DFT results

crystal  symmetry  case  method  remark  surface energy per unit area [J/m²]
magnesium niobium boride (MgNbB₄)  Pmma, #51  (0 1 0) facet  r2SCAN  -  3.12
Sr4CaFe5O15  P4/m  (110) surface  r2SCAN  -  1.25
Ge₂As₂S₇(1 0 0) slab  P2₁/c, #14  -  r2SCAN  -  0.02
magnesium zinc telluride (MgZn₂Te₃)  I4̄m2, #119  (1 0 0) facet, 4.4 Å film  WC  doubtful: it includes the strain energy of another functional's geometry  0.28
KB4CN3  Pmm2  (010) surface  r2SCAN  -  0.35
scandium zirconium nitride (Sc₂Zr₃N₄)  P3̄m1, #164  (101̄0) facet, 5.6 Å film  HISS  doubtful: it includes the strain energy of another functional's geometry  2.68
AgTi2(PO4)3  R-3c  (11-20) surface, ending in 4 O over P and 2 P  r2SCAN  -  1.02
CaPdBN(1 0 0) slab  P4/nmm, #129  9.3 Å film  SCAN+rVV10  doubtful: it includes the strain energy of another functional's geometry  1.54
Pt-Zn compound PtZn₃  I4/mmm, #139  (1 0 0) facet, 9.3 Å film  PBEsol  -  1.55
CdAlSbS  Pna21  (110) surface  r2SCAN  -  0.50
yttrium gallium sulfide (Y₆GaS₄)  Cmcm, #63  (0 1 3) facet  PBEsol  -  1.12
skutterudite-type NiP₃(1 1 0) slab  -  no spin  r2SCAN  -  0.90